First-principles data

wurtzite BeS, temperature: 300, carriers: electrons, doping: 19 / r2SCAN's bands with HSE06's correction to the gap (without spin-orbit coupling) / calculated band gap of the bands used 4.63 eV